First-principles data

| compound | theory | remark | calculated slab energy gap (E$_c$ − E$_v$) [eV] |
|---|---|---|---|
| SiO$_2$(amorphous)/HfO$_2$(largely crystalline) with a layer of 50% Tb–50% W mixed oxide | r2SCAN with HSE06's opening | a learned potential made the glass; 4f levels left out | 4.065 |
| amorphous SiO2/largely crystalline HfO2 with an oxide layer of 75% Pa and 25% V | r2SCAN with HSE06's opening | a learned potential made the glass | 3.664 |
| SiO$_2$(amorphous)/HfO$_2$(largely crystalline) with a layer of 75% Dy–25% Sn mixed oxide | r2SCAN with HSE06's opening | a learned potential made the glass; 4f levels left out | 4.362 |